Simulation summary

## Nb3 Rh1 Ti4 (Pmmm, no. 47)
DFT (r2SCAN) results
unit cell volume: 133.0 Å³
number of atoms in the cell: 8

## Au1 Ce1 Pt1 (C2/m, no. 12)
r2SCAN+rVV10 results
unit cell volume: 259.0 Å³
number of formula units Z: 4